First-principles data

* VPtS2Se2 in #156: LDA (remark: another spin order may be lower) total magnetic moment per formula unit 1.0 μ_B
* Ti15GeO32 in #115: r2SCANh total magnetic moment per formula unit 0.00 μ_B